PET-OMat-S (machine-learned potential) gives C2TaTi3 [P63/mmc, #194] a conventional cell volume (12 atoms) of 156.4 Å³.
DFT (r2SCAN) gives L10 FeNi a cell volume V of 22.32 Å³, a number of atoms in the cell of 2 and a volume per atom of 11.16 Å³.